Calculated properties

BaZnSi [Pmmm] / DFT (r2SCAN) / real part of the relative permittivity at 633 nm 3.5 / ε″(633 nm) 9.1
Ba₂Bi₂O₂Te₃ [C2/m, #12], 600 K / r2SCAN+rVV10 / median mean free path Λ of thermal energy carriers 5.9 nm / median group velocity of heat-carrying phonons 1.4 km/s / median τ of heat-carrying phonons 4.5 ps